First-principles data

DFT (r2SCAN) predicts that Ca2YAl9 (R-3m) has an imaginary part of the interband dielectric function at 0.5 eV of 100, an imaginary part of the interband dielectric function at 0.75 eV of 78, an imaginary part of the interband dielectric function at 1 eV of 65, an imaginary part of the interband dielectric function at 1.25 eV of 46, an imaginary part of the interband dielectric function at 1.5 eV of 41 and an imaginary part of the interband dielectric function at 2 eV of 27.

DFT (r2SCAN) gives Fe5CoGa2 (R3m) a maximum local moment m_max of 2.77 μ_B, a spontaneous magnetization of 1.70 T, a magnitude of the spin polarization at the Fermi level of 48 % and a magnetic energy difference ΔE = E_other − EFM (lowest-energy other order) of 48 meV per magnetic atom.

DFT (r2SCAN) predicts that ReGa2N3 (Cmc2_1, no. 36) has a maximum local moment m_max of 0.56 μ_B, a spontaneous magnetization of 0.00 T and a magnetic energy difference ΔE = E_other − EFM (lowest-energy other order) of -54 meV per magnetic atom.

r2SCAN+rVV10 gives BiLiRb2Cl6 (Fm-3m, no. 225) a Li–Cl nearest-neighbor distance of 2.51 Å, a Bi–Cl nearest-neighbor distance of 2.68 Å and a Rb–Cl nearest-neighbor distance of 3.67 Å.

v2-sregTM gives HfSTe (P-6m2) a density of states within about 0.2 eV of the Fermi energy of 0.415 states/eV per atom.

DFT (r2SCAN) gives Ni14FeTi (P4/mmm, no. 123) a PDOS(EF) of titanium 3d orbitals per eV per atom of Ti of 0.47, a PDOS(EF) of iron 3d orbitals per eV per atom of Fe of 0.40 and a PDOS(EF) of nickel 3d orbitals per eV per atom of Ni of 1.13.

r2SCAN+rVV10 gives amorphous Ge28Si23Se49 (remark: a learned potential made the glass; its conductivities tend to be high) a Cahill-Pohl minimum thermal conductivity at 300 K of 0.37 W/mK, a Cahill-Pohl minimum thermal conductivity at high temperature of 0.38 W/mK, a vL of 2.90 km s⁻¹ and a shear sound velocity of 1.63 km s⁻¹.

DFT (r2SCAN) gives CuIr5Sc6 (Cmmm, no. 65) a bare plasma frequency ωpl of 3.78 eV, a √⟨v_F²⟩ of 4.65 ×10⁵ m/s, a product of resistivity and mean free path of 17.1 ×10⁻¹⁶ Ω m², a minimum plasma frequency of 3.28 eV, a plasma frequency along the direction where it is highest of 4.14 eV and a product of resistivity and electron mean free path along the most favourable axis of 14.8 ×10⁻¹⁶ Ω m².

DFT (r2SCAN) predicts that the 99Ru Mössbauer resonance in RuLuRa2O6 (Fm-3m, no. 225) has a Ru IS vs. Ru metal of 0.01 mm/s, a quadrupole coupling eQV_zz at the Ru site of 0.00 mm/s, an electric field gradient (EFG) Vzz at ruthenium nuclei of 0.03 ×10²¹ V/m² and a ηQ(Ru) of 0.00.

r2SCAN+rVV10 gives Mg2NO6H3 (P2_1, no. 4) an elastic shear modulus of 21 GPa and a Young's modulus of elasticity of 53 GPa.

hybrid DFT (HSE06) predicts that Al3GaTi2 (R-3m, no. 166) has a heat of formation of -0.38 eV per atom.

r2SCAN+rVV10 predicts that a bilayer with AlOCl on top of WSeTe has an Eb of 12.9 meV/Å², an interlayer separation of 3.69 Å and an interface dipole potential step of -0.110 eV.

r2SCAN shifted to the HSE06 gap predicts that Ag2Y2Se3S (Cm, no. 8) has a computed blueshift of the absorption onset from the bandgap of 0.59 eV, a lowest photon energy with direct absorption coefficient α_dir ≥ 10 μm⁻¹ of 3.03 eV, an optical absorption coefficient for vertical transitions at a wavelength of 589 nm of 0.048 per μm and an ideal solar conversion efficiency of a 0.5 micron thick PV cell without phonon-assisted absorption of 10.5 %.

DFT (r2SCAN) predicts that a (010) slab of Al3Au2IrZr2Hf (Amm2, no. 38) (outermost layer Zr, subsurface Au) has a shift of the outer Zr atoms toward the vacuum, relative to the slab midplane of -0.21 Å.

DFT (r2SCAN) gives Y3Ni4 (Cmcm) a PDOS(EF) of yttrium 4d orbitals per eV per atom of Y of 0.66 and a PDOS(EF) of nickel 3d orbitals per eV per atom of Ni of 0.51.

G0W0 with the Bethe-Salpeter equation (from r2SCAN) gives AlLa3O6 (Cmc2_1, no. 36) (remark: estimated for the indirect exciton, with the direct one at 6.33 eV) a computed Eg^opt (G0W0+BSE) of 6.18 eV.